Computed values

* Sc5Ga5Al2 (C2/m, #12): r2SCAN elastic tensor component C44 75.8 GPa, elastic tensor component C55 36.8 GPa, elastic tensor component C66 81.2 GPa, elastic tensor component C15 0.2 GPa, elastic tensor component C25 -11.6 GPa, elastic tensor component C35 24.7 GPa
* AgAu3Zn2 (Cmmm, #65): r2SCAN (remark: elastically unstable) elastic tensor component C44 50.5 GPa, elastic tensor component C55 48.2 GPa, elastic tensor component C66 -6.8 GPa
* Rh2GaSn (P4/mmm): r2SCAN elastic tensor component C11 307 GPa, elastic tensor component C12 101 GPa, elastic tensor component C13 144 GPa, elastic tensor component C33 258 GPa, elastic tensor component C44 36.3 GPa, elastic tensor component C66 35.9 GPa
* K2Zn(SeO4)2·6H2O (P21/c): r2SCAN elastic tensor component C44 9.7 GPa, elastic tensor component C55 16.4 GPa, elastic tensor component C66 8.7 GPa, elastic tensor component C15 -4.4 GPa, elastic tensor component C25 0.3 GPa, elastic tensor component C35 0.0 GPa
* CoTe2O5 (Pbcn, #60): r²SCAN+U elastic tensor component C44 34.1 GPa, elastic tensor component C55 55.9 GPa, elastic tensor component C66 27.7 GPa
* Li2TaO3 (Immm, #71): r2SCAN elastic tensor component C11 292 GPa, elastic tensor component C12 59.5 GPa, elastic tensor component C13 78.3 GPa, elastic tensor component C22 548 GPa, elastic tensor component C23 115 GPa, elastic tensor component C33 186 GPa
* V2O5 (P21/c): r²SCAN+rVV10 elastic tensor component C11 60.0 GPa, elastic tensor component C12 13.6 GPa, elastic tensor component C13 17.2 GPa, elastic tensor component C22 35.1 GPa, elastic tensor component C23 19.3 GPa, elastic tensor component C33 46.3 GPa
* La3Pd3Bi4 (I-43d): r²SCAN+rVV10 elastic tensor component C11 107 GPa, elastic tensor component C12 60.5 GPa, elastic tensor component C44 22.1 GPa
* ordered SrMg0.5Zn3.5 (P-4m2, #115): r2SCAN elastic tensor component C11 74.0 GPa, elastic tensor component C12 33.2 GPa, elastic tensor component C13 42.3 GPa, elastic tensor component C33 73.6 GPa, elastic tensor component C44 30.9 GPa, elastic tensor component C66 23.0 GPa
* BiSiF7 (P2_1, #4): r2SCAN elastic tensor component C46 0.4 GPa
* SrPdTeO6 (P312, #149): r2SCAN elastic tensor component C11 221 GPa, elastic tensor component C12 107 GPa, elastic tensor component C13 61.7 GPa, elastic tensor component C33 116 GPa, elastic tensor component C44 44.0 GPa, elastic tensor component C15 -14.0 GPa
* Ti2Ni2AlBi (I-42d, #122): r2SCAN elastic tensor component C11 233 GPa, elastic tensor component C12 79.3 GPa, elastic tensor component C13 75.1 GPa, elastic tensor component C33 225 GPa, elastic tensor component C44 71.6 GPa, elastic tensor component C66 70.8 GPa
* Cu2NiMn3O8 (R-3m): r²SCAN+U elastic tensor component C11 257 GPa, elastic tensor component C12 127 GPa, elastic tensor component C13 126 GPa, elastic tensor component C33 278 GPa, elastic tensor component C44 49.5 GPa, elastic tensor component C14 15.8 GPa
* Ag2Zn3Al7 (P2/m, #10): r2SCAN elastic tensor component C11 119 GPa, elastic tensor component C12 60.4 GPa, elastic tensor component C13 66.1 GPa, elastic tensor component C22 123 GPa, elastic tensor component C23 63.9 GPa, elastic tensor component C33 111 GPa
* ZnSc2F8 (C2/m, #12): r2SCAN elastic tensor component C46 9.7 GPa
* La3SnO6 (R-3): r2SCAN elastic tensor component C15 5.1 GPa
* AgCuF4 (P2_1/c, #14): r2SCAN elastic tensor component C11 104 GPa, elastic tensor component C12 61.1 GPa, elastic tensor component C13 50.7 GPa, elastic tensor component C22 75.8 GPa, elastic tensor component C23 33.4 GPa, elastic tensor component C33 92.6 GPa
* Zr5TaSi4 (P4/m, #83): r2SCAN elastic tensor component C11 308 GPa, elastic tensor component C12 71.3 GPa, elastic tensor component C13 95.1 GPa, elastic tensor component C33 218 GPa, elastic tensor component C44 120 GPa, elastic tensor component C66 96.8 GPa
* Ba2AuZn3Ga4 (P-4m2, #115): r2SCAN elastic tensor component C11 99.2 GPa, elastic tensor component C12 21.0 GPa, elastic tensor component C13 43.9 GPa, elastic tensor component C33 79.2 GPa, elastic tensor component C44 32.8 GPa, elastic tensor component C66 21.4 GPa
* La3Co4Ga2 (C2/m, #12): r2SCAN elastic tensor component C11 92.2 GPa, elastic tensor component C12 41.3 GPa, elastic tensor component C13 67.5 GPa, elastic tensor component C22 123 GPa, elastic tensor component C23 68.0 GPa, elastic tensor component C33 122 GPa
* Zr2V3Rh (R-3m, #166): r2SCAN elastic tensor component C11 243 GPa, elastic tensor component C12 122 GPa, elastic tensor component C13 142 GPa, elastic tensor component C33 268 GPa, elastic tensor component C44 69.9 GPa, elastic tensor component C14 10.5 GPa
* β-diniobium nitride: r2SCAN elastic tensor component C11 443 GPa, elastic tensor component C12 168 GPa, elastic tensor component C13 193 GPa, elastic tensor component C33 446 GPa, elastic tensor component C44 147 GPa, elastic tensor component C15 -31.1 GPa
* BaSrZnP2 (Cmc21): r²SCAN+rVV10 elastic tensor component C44 25.8 GPa, elastic tensor component C55 38.7 GPa, elastic tensor component C66 40.8 GPa
* Cu6AlGe (Pmm2, #25): r2SCAN elastic tensor component C11 260 GPa, elastic tensor component C12 97.6 GPa, elastic tensor component C13 99.4 GPa, elastic tensor component C22 218 GPa, elastic tensor component C23 117 GPa, elastic tensor component C33 225 GPa
* C14H12CuN8S2 (C2/c, #15): r²SCAN+rVV10 elastic tensor component C44 5.3 GPa, elastic tensor component C55 10.1 GPa, elastic tensor component C66 5.5 GPa, elastic tensor component C15 1.5 GPa, elastic tensor component C25 -0.7 GPa, elastic tensor component C35 5.3 GPa
* SrLa2SnN4 (Cmcm): r2SCAN elastic tensor component C11 196 GPa, elastic tensor component C12 53.6 GPa, elastic tensor component C13 63.7 GPa, elastic tensor component C22 191 GPa, elastic tensor component C23 54.5 GPa, elastic tensor component C33 185 GPa
* ordered CoPtGe0.5Si0.5 (P4mm, #99): r2SCAN elastic tensor component C11 278 GPa, elastic tensor component C12 160 GPa, elastic tensor component C13 170 GPa, elastic tensor component C33 314 GPa, elastic tensor component C44 36.7 GPa, elastic tensor component C66 70.2 GPa
* ordered W0.5Mo0.5TeSe (P-3m1, #164): r²SCAN+rVV10 elastic tensor component C11 165 GPa, elastic tensor component C12 36.5 GPa, elastic tensor component C13 11.3 GPa, elastic tensor component C33 46.7 GPa, elastic tensor component C44 17.0 GPa, elastic tensor component C14 -0.1 GPa
* LaMn10Si2 (C2, #5): r2SCAN elastic tensor component C44 49.1 GPa, elastic tensor component C55 83.2 GPa, elastic tensor component C66 58.4 GPa, elastic tensor component C15 -0.7 GPa, elastic tensor component C25 -2.1 GPa, elastic tensor component C35 -0.9 GPa
* ordered BaPt2In0.5Ga1.5 (P-4m2, #115): r2SCAN elastic tensor component C11 125 GPa, elastic tensor component C12 66.2 GPa, elastic tensor component C13 78.3 GPa, elastic tensor component C33 121 GPa, elastic tensor component C44 28.8 GPa, elastic tensor component C66 3.3 GPa
* Mn3In2F8 (C2/m, #12): r²SCAN+U+rVV10 elastic tensor component C11 17.7 GPa, elastic tensor component C12 12.9 GPa, elastic tensor component C13 16.1 GPa, elastic tensor component C22 54.5 GPa, elastic tensor component C23 19.0 GPa, elastic tensor component C33 48.3 GPa
* Ca3Fe2TiO8 (P2_1, #4): r²SCAN+U elastic tensor component C46 -0.4 GPa